Calculated properties

tetragonal Cu2 Mg1 Sn1 (space group P4/mmm) | DFT (LDA) | unit cell volume (Z = 1) 61.30 Å³
IrPtGeSi (space group Pmn21) | r2SCAN+rVV10 | unit-cell volume (8 atoms) 120.9 Å³
cubic Ba2 Sc1 Sr1 (space group F4̄3m) | DFT-PBEsol | cell volume V (16 atoms) 693.7 Å³ | volume per atom 43.35 Å³
orthorhombic O5 Ti1 W1 (space group Pmn2₁) | DFT-PBEsol | conventional cell volume 182.9 Å³ | number of atoms in the cell 14 | volume per atom 13.07 Å³
tetragonal Ag1 Al1 O4 Zn2 (space group I4̄2m) | DFT-r2SCAN | volume of the unit cell 193.8 Å³ | number of formula units Z 2
trigonal B3 In1 N3 P1 (space group P3m1) | PBE+D3(BJ) | conventional cell volume 101.1 Å³ | number of formula units Z 1
ScGaN2 (space group P4/mmm) | MACE-MPA-0 (machine-learned potential) | unit cell volume (4 atoms) 43.27 Å³
CdHg2Zn2Te5 (space group R3m) | PET-OMat-S (machine-learned potential) | unit cell volume (hexagonal axes) 1014 Å³ | number of formula units Z 3
ZnCdHg4S2Se4 (space group Cm) | DFT-r2SCAN | unit cell volume (Z = 2) 648.6 Å³
orthorhombic In1 Ni1 Pd4 (space group Cmmm) | DFT-r2SCAN | unit cell volume 179.7 Å³ | number of formula units Z 2
Hg₂Sb₂O₇ pyrochlore | SCAN | cell volume (88 atoms) 1124 Å³ | volume per atom 12.77 Å³
CaSiAs2S6 (space group C2) | r2SCAN+rVV10 | unit cell volume 2053 Å³ | number of atoms in the cell 80
C2H6Br5SeTa (space group Cmc21) | SCAN+rVV10 | volume of the unit cell 1167 Å³ | number of atoms in the cell 60 | volume per atom 19.46 Å³
monoclinic Co2 Ni5 Ru2 (space group C2/m) | DFT-PBEsol | conventional cell volume (Z = 2) 199.1 Å³
monoclinic Hg2 Pb3 S8 Sn3 (space group Cm) | DFT-PBEsol | unit-cell volume (32 atoms) 756.7 Å³
hexagonal Ag1 Sb3 Zr5 (space group P6₃/mcm) | DFT-r2SCAN | unit cell volume (Z = 2) 386.1 Å³
orthorhombic Ge1 Si2 (space group Imma) | SevenNet-l3i5 (machine-learned potential) | volume of the conventional unit cell (Z = 4) 257.7 Å³
monoclinic As2 Ba1 P1 (space group C2/m) | DFT-PBEsol | unit cell volume 414.3 Å³ | number of formula units Z 4 | volume per atom 25.89 Å³
monoclinic Hg7 S1 Se1 Te5 (space group Cm) | Stillinger-Weber (force field) | unit cell volume (Z = 2) 881.7 Å³
rhombohedral Gd2 H2 K1 S2 (space group R3̄m) | DFT-r2SCAN | unit cell volume (hexagonal axes) 850.9 Å³ | number of formula units Z 6 | volume per atom 20.26 Å³
orthorhombic In1 Te3 Y1 (space group Cmc2₁) | r2SCAN+rVV10 | conventional cell volume (20 atoms) 719.6 Å³
Al3NO3 (space group R-3m) | DFT (LDA) | cell volume V (hexagonal axes) 372.5 Å³ | number of formula units Z 6
hexagonal Nb1 Sb2 W1 (space group P6̄m2) | rSCAN | unit cell volume (4 atoms) 81.63 Å³ | volume per atom 20.41 Å³
monoclinic As2 Ge1 Si1 (space group Cm) | DFT-r2SCAN | cell volume 3285 Å³ | number of formula units Z 18 | volume per atom 45.63 Å³
W3Ru2Ni (space group P4/mmm) | DFT (LDA) | volume of the unit cell (Z = 1) 82.36 Å³ | volume per atom 13.73 Å³
AuBi2 (space group Fm-3m) | PBE+D3(BJ) | volume of the conventional unit cell 339.8 Å³ | number of formula units Z 4
tetragonal O4 Re1 Tl1 (space group P4̄) | DFT-r2SCAN | unit cell volume 341.6 Å³ | number of formula units Z 3
ilmenite-type MgSnO₃ (space group R3̄) | DFT (LDA) | volume of the conventional unit cell (hexagonal axes) 331.5 Å³ | number of formula units Z 6
trigonal ordered W₀.₅Mo₀.₅S₀.₅Se₁.₅ (space group P3m1) | HSE06+D3(BJ) | unit cell volume 109.8 Å³ | number of atoms in the cell 6 | volume per atom 18.29 Å³
K3Cr2AgAs4 (space group C2/m) | DFT-r2SCAN | cell volume V 1076 Å³ | number of atoms in the cell 40
monoclinic Bi3 Co1 O9 W1 (space group P2₁) | r2SCAN+U | volume of the conventional unit cell (28 atoms) 371.3 Å³ | volume per atom 13.26 Å³
tetragonal B4 Nd1 (space group P4/mbm) | revTPSS | unit cell volume (20 atoms) 212.0 Å³